{"compound": "cubic Ba2ZnTaO6", "space_group": "Fm-3m", "method": "r2SCAN meta-GGA", "interband contribution to ε2 at 0.5 eV": 13, "interband contribution to ε2 at 0.75 eV": 4.7, "interband contribution to ε2 at 1 eV": 1.7, "interband contribution to ε2 at 1.25 eV": 2.1, "interband contribution to ε2 at 1.5 eV": 1.1, "interband contribution to ε2 at 2 eV": 0.12}
{"compound": "tetragonal MgInBi2", "space_group": "P4/mmm", "method": "r2SCAN+rVV10", "interband contribution to ε2 at 0.5 eV": 32, "interband contribution to ε2 at 0.75 eV": 38, "interband contribution to ε2 at 1 eV": 34, "interband contribution to ε2 at 1.25 eV": 30, "interband contribution to ε2 at 1.5 eV": 34, "interband contribution to ε2 at 2 eV": 24}
{"compound": "tetragonal BaNi2As4", "space_group": "I4/mmm", "method": "r2SCAN meta-GGA", "interband contribution to ε2 at 3 eV": 14, "interband contribution to ε2 at 5 eV": 7.5}
{"compound": "cubic TiFeNiSn", "space_group": "F-43m", "method": "r2SCAN meta-GGA", "interband contribution to ε2 at 3 eV": 17, "interband contribution to ε2 at 5 eV": 9.5}
{"compound": "Ti5PtZn2", "space_group": "I4/mmm", "method": "r2SCAN meta-GGA", "interband contribution to ε2 at 0.5 eV": 90, "interband contribution to ε2 at 0.75 eV": 57, "interband contribution to ε2 at 1 eV": 49, "interband contribution to ε2 at 1.25 eV": 36, "interband contribution to ε2 at 1.5 eV": 25, "interband contribution to ε2 at 2 eV": 17}
{"compound": "hexagonal titanium monophosphide", "space_group": "P6_3/mmc", "method": "r2SCAN meta-GGA", "interband contribution to ε2 at 3 eV": 13, "interband contribution to ε2 at 5 eV": 12}
{"compound": "monoclinic AgBi2SbTe4", "space_group": "P2/m", "method": "r2SCAN+rVV10", "interband contribution to ε2 at 3 eV": 9.3, "interband contribution to ε2 at 5 eV": 1.6}
{"compound": "tetragonal MgPd2CuH", "space_group": "P4/mmm", "method": "r2SCAN meta-GGA", "interband contribution to ε2 at 0.5 eV": 7.9, "interband contribution to ε2 at 0.75 eV": 14, "interband contribution to ε2 at 1 eV": 37, "interband contribution to ε2 at 1.25 eV": 59, "interband contribution to ε2 at 1.5 eV": 34, "interband contribution to ε2 at 2 eV": 22}
{"compound": "tetragonal La2MgAg4Zn3", "space_group": "P-4m2", "method": "r2SCAN meta-GGA", "interband contribution to ε2 at 0.5 eV": 87, "interband contribution to ε2 at 0.75 eV": 49, "interband contribution to ε2 at 1 eV": 30, "interband contribution to ε2 at 1.25 eV": 22, "interband contribution to ε2 at 1.5 eV": 14, "interband contribution to ε2 at 2 eV": 11}
{"compound": "orthorhombic CaYPt2Ga4", "space_group": "Amm2", "method": "r2SCAN meta-GGA", "interband contribution to ε2 at 0.5 eV": 36, "interband contribution to ε2 at 0.75 eV": 28, "interband contribution to ε2 at 1 eV": 28, "interband contribution to ε2 at 1.25 eV": 20, "interband contribution to ε2 at 1.5 eV": 17, "interband contribution to ε2 at 2 eV": 20}
{"compound": "tetragonal Rh2ZnSi", "space_group": "P4/mmm", "method": "r2SCAN meta-GGA", "interband contribution to ε2 at 0.5 eV": 15, "interband contribution to ε2 at 0.75 eV": 19, "interband contribution to ε2 at 1 eV": 19, "interband contribution to ε2 at 1.25 eV": 21, "interband contribution to ε2 at 1.5 eV": 19, "interband contribution to ε2 at 2 eV": 14}
{"compound": "orthorhombic SrAuZn2Sn", "space_group": "Imm2", "method": "r2SCAN meta-GGA", "interband contribution to ε2 at 3 eV": 9.1, "interband contribution to ε2 at 5 eV": 5.5}
{"compound": "monoclinic Mg2NiSn2", "space_group": "C2/m", "method": "r2SCAN meta-GGA", "interband contribution to ε2 at 3 eV": 19, "interband contribution to ε2 at 5 eV": 6.4}
{"compound": "orthorhombic Zr2Ir3Pt3", "space_group": "Pmmm", "method": "r2SCAN meta-GGA", "interband contribution to ε2 at 0.5 eV": 27, "interband contribution to ε2 at 0.75 eV": 29, "interband contribution to ε2 at 1 eV": 27, "interband contribution to ε2 at 1.25 eV": 25, "interband contribution to ε2 at 1.5 eV": 24, "interband contribution to ε2 at 2 eV": 21}
{"compound": "tetragonal Ni2Rh4Sn2B", "space_group": "I4/mmm", "method": "r2SCAN meta-GGA", "interband contribution to ε2 at 3 eV": 10, "interband contribution to ε2 at 5 eV": 8.0}
{"compound": "tetragonal LaCu2GaSn", "space_group": "P4/nmm", "method": "r2SCAN meta-GGA", "interband contribution to ε2 at 3 eV": 11, "interband contribution to ε2 at 5 eV": 8.4}
{"compound": "rhombohedral YGaTe2", "space_group": "R-3m", "method": "r2SCAN+rVV10", "interband contribution to ε2 at 0.5 eV": 0.00, "interband contribution to ε2 at 0.75 eV": 0.00, "interband contribution to ε2 at 1 eV": 0.04, "interband contribution to ε2 at 1.25 eV": 0.14, "interband contribution to ε2 at 1.5 eV": 0.23, "interband contribution to ε2 at 2 eV": 3.1}
{"compound": "cubic Cu7As", "space_group": "Fm-3m", "method": "r2SCAN meta-GGA", "interband contribution to ε2 at 0.5 eV": 109, "interband contribution to ε2 at 0.75 eV": 94, "interband contribution to ε2 at 1 eV": 71, "interband contribution to ε2 at 1.25 eV": 38, "interband contribution to ε2 at 1.5 eV": 21, "interband contribution to ε2 at 2 eV": 12}
{"compound": "tetragonal Ba4Zn3In", "space_group": "I4/mmm", "method": "r2SCAN meta-GGA", "interband contribution to ε2 at 0.5 eV": 57, "interband contribution to ε2 at 0.75 eV": 34, "interband contribution to ε2 at 1 eV": 25, "interband contribution to ε2 at 1.25 eV": 19, "interband contribution to ε2 at 1.5 eV": 13, "interband contribution to ε2 at 2 eV": 13}
{"compound": "monoclinic Mg2Ag2In", "space_group": "C2/c", "method": "r2SCAN meta-GGA", "interband contribution to ε2 at 3 eV": 9.3, "interband contribution to ε2 at 5 eV": 2.0}
{"compound": "tetragonal Rh2ZrGa", "space_group": "I4/mmm", "method": "r2SCAN meta-GGA", "interband contribution to ε2 at 3 eV": 19, "interband contribution to ε2 at 5 eV": 14}
{"compound": "tetragonal Ta3W2", "space_group": "I4/mmm", "method": "r2SCAN meta-GGA", "interband contribution to ε2 at 0.5 eV": 57, "interband contribution to ε2 at 0.75 eV": 35, "interband contribution to ε2 at 1 eV": 22, "interband contribution to ε2 at 1.25 eV": 14, "interband contribution to ε2 at 1.5 eV": 14, "interband contribution to ε2 at 2 eV": 20}
{"compound": "rhombohedral Ti2InC", "space_group": "R-3m", "method": "r2SCAN meta-GGA", "interband contribution to ε2 at 3 eV": 15, "interband contribution to ε2 at 5 eV": 10}
{"compound": "monoclinic Sc2HfTaC4", "space_group": "P2/m", "method": "r2SCAN meta-GGA", "interband contribution to ε2 at 0.5 eV": 38, "interband contribution to ε2 at 0.75 eV": 38, "interband contribution to ε2 at 1 eV": 25, "interband contribution to ε2 at 1.25 eV": 17, "interband contribution to ε2 at 1.5 eV": 14, "interband contribution to ε2 at 2 eV": 11}
{"compound": "Sc2ZrRh5B2", "space_group": "P4/mbm", "method": "r2SCAN meta-GGA", "interband contribution to ε2 at 0.5 eV": 55, "interband contribution to ε2 at 0.75 eV": 50, "interband contribution to ε2 at 1 eV": 29, "interband contribution to ε2 at 1.25 eV": 22, "interband contribution to ε2 at 1.5 eV": 19, "interband contribution to ε2 at 2 eV": 16}
{"compound": "orthorhombic HfTiIr2", "space_group": "Cmcm", "method": "r2SCAN meta-GGA", "interband contribution to ε2 at 3 eV": 18, "interband contribution to ε2 at 5 eV": 13}
{"compound": "monoclinic AgIn", "space_group": "P2_1/m", "method": "r2SCAN meta-GGA", "interband contribution to ε2 at 0.5 eV": 76, "interband contribution to ε2 at 0.75 eV": 73, "interband contribution to ε2 at 1 eV": 53, "interband contribution to ε2 at 1.25 eV": 38, "interband contribution to ε2 at 1.5 eV": 28, "interband contribution to ε2 at 2 eV": 19}
{"compound": "Ca2Rh2Ga3", "space_group": "C2/m", "method": "r2SCAN meta-GGA", "interband contribution to ε2 at 3 eV": 13, "interband contribution to ε2 at 5 eV": 5.4}
{"compound": "tetragonal Sr2Zn3Ga5", "space_group": "P-4m2", "method": "r2SCAN meta-GGA", "interband contribution to ε2 at 3 eV": 17, "interband contribution to ε2 at 5 eV": 5.3}
{"compound": "orthorhombic Mg8Pd2Sn3", "space_group": "Cmmm", "method": "r2SCAN meta-GGA", "interband contribution to ε2 at 3 eV": 12, "interband contribution to ε2 at 5 eV": 3.5}
{"compound": "monoclinic CuAu4Ge", "space_group": "C2/m", "method": "r2SCAN meta-GGA", "interband contribution to ε2 at 0.5 eV": 37, "interband contribution to ε2 at 0.75 eV": 45, "interband contribution to ε2 at 1 eV": 37, "interband contribution to ε2 at 1.25 eV": 42, "interband contribution to ε2 at 1.5 eV": 30, "interband contribution to ε2 at 2 eV": 19}
{"compound": "hexagonal Mg3CoAl3Ge2", "space_group": "P-62m", "method": "r2SCAN meta-GGA", "interband contribution to ε2 at 3 eV": 29, "interband contribution to ε2 at 5 eV": 7.1}